Sc$_{5}$Ir$_{2}$Au$_{2}$ (Cmce) by r²SCAN → unscreened plasma energy of free electrons 2.77 eV, least unscreened plasma energy over polarisations 1.99 eV, lowest plasmon 11.35 eV, plasmonic quality −ε1/ε2 at 633 nm 0.20, sunlight absorbed by an opaque piece 42 %, daylight through a 10 nm film 28 %